| Compound | Symmetry | Case | experiment | Functional | Remark | Result |
|---|---|---|---|---|---|---|
| RuRh | P-6m2 | - | - | DFT-PBEsol | - | minimum optical phonon frequency ω_min at the Γ point (imaginary modes negative) 178.5 cm⁻¹; isotropically averaged linear thermal expansion coefficient (TEC) at room temperature 6.696 10⁻⁶/K; in-plane (⊥ c) coefficient of linear thermal expansion at room temperature 6.370 10⁻⁶/K; c-axis coefficient of thermal expansion (CTE) at room temperature 7.350 10⁻⁶/K; Grüneisen parameter at room temperature 2.197; molar heat capacity at constant pressure and 300 K 48.50 J/(mol K) |
| Ni3C | R-3c | +1% uniaxial strain along [11-20] | - | PBEsol+DMFT | - | linear specific heat coefficient γ 8.724 mJ/(mol K²) |
| Cu2SnS3 | Fdd2 | - | Cu2SnS3 (cubic, F-43m): density 4.69 g/cm³ (X-ray density); Cu2SnS3 (phase not stated): formation enthalpy -263.79 kJ/mol (298 K, from measured reaction enthalpy plus reference data) | DFT-r2SCAN | - | distance to the convex hull 21 meV per atom; E_coh per atom 3.74 eV atom⁻¹; DOS at E_F 0.009 per eV per atom; γ_band 0.12 mJ/(mol K²); density 4.74 g/cm3; heat of formation with spin-orbit effects included -0.417 eV atom⁻¹ |
| CoTeI | Pmmn | - | - | PBEsol+DMFT | - | linear specific heat coefficient γ 3.648 mJ/(mol K²) |
| Y3Ru2Ga3 | Cmcm | - | - | DFT-r2SCAN | - | distance to the convex hull 0.0 meV per atom; E_coh per atom 4.83 eV atom⁻¹; DOS at E_F 0.54 per eV per atom; γ_band 10.24 mJ/(mol K²); density 6.95 g/cm3 |
| SrRuIrSi2 | I-4m2 | - | - | DFT-r2SCAN | - | distance to the convex hull 0.0 meV per atom; E_coh per atom 5.78 eV atom⁻¹; DOS at E_F 0.40 per eV per atom; γ_band 4.70 mJ/(mol K²); density 8.03 g/cm3; heat of formation with spin-orbit effects included -0.862 eV atom⁻¹ |
| MgFeO3 | R-3 | - | - | r²SCAN+U | - | isochoric heat capacity C_V at T = 50 K 5.5 J/(mol K); isochoric heat capacity C_V at T = 100 K 27.0 J/(mol K); isochoric heat capacity C_V at T = 200 K 70.5 J/(mol K); isochoric heat capacity C_V at T = 298 K 93.5 J/(mol K); isochoric heat capacity C_V at T = 600 K 115.5 J/(mol K); isochoric heat capacity C_V at T = 1000 K 121.0 J/(mol K) |
| LiSi | I41/a | - | density 1.852 g/cm³ | DFT-r2SCAN | - | distance to the convex hull 0.0 meV per atom; E_coh per atom 3.33 eV atom⁻¹; DOS at E_F 0.008 per eV per atom; γ_band 0.036 mJ/(mol K²); density 1.87 g/cm3 |
| YbSb2S4 | Pnma | - | - | DFT-r2SCAN | - | distance to the convex hull 64 meV per atom; E_coh per atom 3.58 eV atom⁻¹; DOS at E_F 0.72 per eV per atom; γ_band 11.90 mJ/(mol K²); density 5.34 g/cm3; heat of formation with spin-orbit effects included -0.874 eV atom⁻¹ |
| amorphous Ga-Si-W-O (cation ratio Ga:Si:W = 51:30:19) | - | - | - | r²SCAN+rVV10 | a learned potential made the glass | S_vib at room temperature 2.24 k_B per atom; energy of zero-point motion 82.6 meV per atom |
| La5Sn3C | P6_3/mcm | - | - | DFT-r2SCAN | - | distance to the convex hull 47 meV per atom; E_coh per atom 4.87 eV atom⁻¹; DOS at E_F 0.74 per eV per atom; γ_band 15.66 mJ/(mol K²); density 6.41 g/cm3; heat of formation with spin-orbit effects included -0.754 eV atom⁻¹ |
| NiAuCu3In | P3m1 | - | - | PBEsol+DMFT | - | linear specific heat coefficient γ 8.244 mJ/(mol K²) |